Computed values

r2SCAN meta-GGA run on InNaO6Si2 (C2/c) finished: elongation of the equilibrium morphology = 1.25, flatness of the equilibrium crystal habit = 1.04, fraction of the Wulff shape covered by the predominant {hkl} family = 45 %, mean specific surface energy of the Wulff polyhedron = 1.004 J/m2, E_f of a 5 nm nanoparticle = -2.538 eV per atom, sphericity of the equilibrium crystal shape = 0.87
r2SCAN+rVV10 run on Al8Ba2La5NaZn16 (P4/mmm) finished: elongation of the equilibrium morphology = 1, flatness of the equilibrium crystal habit = 3.81, fraction of the Wulff shape covered by the predominant {hkl} family = 65 %, mean specific surface energy of the Wulff polyhedron = 0.59 J/m2, E_f of a 5 nm nanoparticle = -0.255 eV per atom, sphericity of the equilibrium crystal shape = 0.69
r2SCAN meta-GGA run on TbPt2Sn (P63/mmc) finished: elongation of the equilibrium morphology = 1, flatness of the equilibrium crystal habit = 1.08, fraction of the Wulff shape covered by the predominant {hkl} family = 39 %, mean specific surface energy of the Wulff polyhedron = 1.31 J/m2, E_f of a 5 nm nanoparticle = -0.890 eV per atom, sphericity of the equilibrium crystal shape = 0.97
r2SCAN+rVV10 run on Ba3C3CoN3 (P63/m) finished: elongation of the equilibrium morphology = 1.24, flatness of the equilibrium crystal habit = 1, fraction of the Wulff shape covered by the predominant {hkl} family = 67 %, mean specific surface energy of the Wulff polyhedron = 0.67 J/m2, E_f of a 5 nm nanoparticle = -0.641 eV per atom, sphericity of the equilibrium crystal shape = 0.874
r2SCAN meta-GGA run on Magnéli phase O9V5 finished: elongation of the equilibrium morphology = 1.28, flatness of the equilibrium crystal habit = 1.041, fraction of the Wulff shape covered by the predominant {hkl} family = 25 %, mean specific surface energy of the Wulff polyhedron = 1.10 J/m2, E_f of a 5 nm nanoparticle = -2.579 eV per atom, sphericity of the equilibrium crystal shape = 0.91
r2SCAN meta-GGA run on Ba2O6PrSb (R-3) finished: elongation of the equilibrium morphology = 1, flatness of the equilibrium crystal habit = 1.005, fraction of the Wulff shape covered by the predominant {hkl} family = 37 %, mean specific surface energy of the Wulff polyhedron = 1.07 J/m2, E_f of a 5 nm nanoparticle = -2.693 eV per atom, sphericity of the equilibrium crystal shape = 0.93